Calculated properties

Calculations on LaCoP in I41md (+0.8% biaxial strain in the (001) plane) with LDA yield a DOS within ~0.2 eV of E_F of 1.025 states/eV per atom, a strain-induced change in total energy of 1.494 meV/atom and an average in-plane stress (tensile positive) of 1.532 GPa.
With LDA, we obtain for LaInO in P4/nmm (remark: doubtful) a DOS within ~0.2 eV of E_F of 0.490 states/eV per atom.
Calculations on Cr2TaHfC4 in P2/m, #10 with PBEsol (remark: not the ground state) yield a DOS within ~0.2 eV of E_F of 0.679 states/eV per atom, a spin polarization near the Fermi level of 47.43 %, an arithmetic mean of the Voigt and Reuss shear moduli of 170.6 GPa, a Young's modulus (Voigt–Reuss–Hill average) of 421.0 GPa, a largest local spin magnetic moment μ_spin of 1.522 μB and a Poisson's ratio (Voigt–Reuss–Hill average) of 0.234.
Calculations on Mn2NbS4 in C2/m, #12 (on the lattice of Mn2VS4) with r2SCAN yield a DOS within ~0.2 eV of E_F of 0.268 states/eV per atom, a spin polarization near the Fermi level of 27.15 % and a largest local spin magnetic moment μ_spin of 4.159 μB.
With PBEsol, we obtain for La3AgN3 in P4/mmm a DOS within ~0.2 eV of E_F of 0.307 states/eV per atom, an arithmetic mean of the Voigt and Reuss shear moduli of 63.19 GPa, a Young's modulus (Voigt–Reuss–Hill average) of 161.4 GPa, an elastic stiffness constant C11 of 195.7 GPa, an elastic stiffness constant C12 of 89.52 GPa and an elastic stiffness constant C13 of 64.66 GPa.
With PBEsol, we obtain for La8PdSn2(001) in C2/m, #12 (12.9 Å film) a DOS within ~0.2 eV of E_F of 1.117 states/eV per atom.
Calculations on antimony (Sb) in Im-3m, #229 (at 1 GPa) with PBEsol+SOC yield a DOS within ~0.2 eV of E_F of 0.597 states/eV per atom and an average Fermi velocity of 14.39 10⁵ m/s.
Calculations on Pd2HfGe2 in I4/mmm, #139 with MS2 yield a DOS within ~0.2 eV of E_F of 0.502 states/eV per atom.
With r2SCAN, we obtain for Sr2PdAg in P4/mmm, #123 a DOS within ~0.2 eV of E_F of 0.482 states/eV per atom, an average Fermi velocity of 5.885 10⁵ m/s, a ħω_p (directional average) of 4.769 eV, a ħω_p,ab of 4.826 eV, an intraband plasma frequency ω_p (E ∥ c) of 4.652 eV and an orientation-averaged ρλ product of 16.68 10⁻¹⁶ Ω m².
Calculations on RhGeO4 in Cmmm, #65 (+2% uniaxial strain along [010], other dimensions held) with TPSS yield a DOS within ~0.2 eV of E_F of 0.506 states/eV per atom.
Calculations on Mn2CoGe in P4/mmm, #123 (-3% biaxial strain in the (001) plane) with PBEsol yield a DOS within ~0.2 eV of E_F of 1.016 states/eV per atom, an average Fermi velocity of 2.235 10⁵ m/s, a spin polarization near the Fermi level of -5.90 %, a largest local spin magnetic moment μ_spin of 2.045 μB, a MCA energy density (+ easy axis, − easy plane) of 0.359 MJ/m³ and a μ_orb of the most magnetic element of 0.017 μB.
With HSE06, we obtain for CaZn2In in P4/mmm, #123 (on the lattice of CaAu2In) a DOS within ~0.2 eV of E_F of 0.477 states/eV per atom and an average Fermi velocity of 8.300 10⁵ m/s.
Calculations on V2SiMoC4 in P3m1, #156 (-0.5% biaxial strain in the (0001) plane) with SCAN+rVV10 yield a DOS within ~0.2 eV of E_F of 0.448 states/eV per atom, a strain-induced change in total energy of 0.664 meV/atom and an average in-plane stress (tensile positive) of -1.758 GPa.
Calculations on Ti6InSn in Pmm2, #25 with MS2 yield a DOS within ~0.2 eV of E_F of 0.979 states/eV per atom.
With HSE06, we obtain for NbW2Ge2Si4 in Fmm2, #42 (-2.25% uniaxial strain along [010]) a DOS within ~0.2 eV of E_F of 0.237 states/eV per atom.
With MS-B86bl, we obtain for Sr6In2O in Fm-3m, #225 (+1% uniaxial strain along [111]) a DOS within ~0.2 eV of E_F of 1.149 states/eV per atom.